formula, space group, system, functional, Seebeck coefficient at 900 K (doping 1e+18 per cm³) [μV/K], Seebeck coefficient at 900 K (doping 1e+19 per cm³) [μV/K], Seebeck coefficient at 900 K (doping 1e+20 per cm³) [μV/K]
Zn3(AsO4)2·8H2O, C2/m, electrons, HSE06 + spin-orbit coupling, -531, -334, -153